{"formula": "orthorhombic niobium oxide phosphate", "sg": "#33", "case": "valence-band holes", "xc": "HSE06 + SOC", "highest power factor over relaxation time (300 K) [×10¹⁰ W/(m K² s)]": 13, "highest power factor over relaxation time (600 K) [×10¹⁰ W/(m K² s)]": 19, "highest power factor over relaxation time (900 K) [×10¹⁰ W/(m K² s)]": 23}
{"formula": "monoclinic InAgTeSe", "sg": "#9", "case": "valence-band holes", "xc": "r²SCAN + SOC", "remark": "The undoped crystal's own electrons and holes change the coefficient by 10 μV/K or more up to 10¹⁸ per cm³ at 600 K and up to 10¹⁹ at 900 K, and the second set's often at heavier doping and lower temperature too. Those values, of which some even have their sign reversed, hang on the gap, and on giving electrons and holes the same relaxation time. r2SCAN usually makes a gap too narrow. HSE06 gives these bands a gap of 0.81 eV", "highest power factor over relaxation time (with a coefficient of at least 100 microvolt per K, 300 K) [×10¹⁰ W/(m K² s)]": 5.6}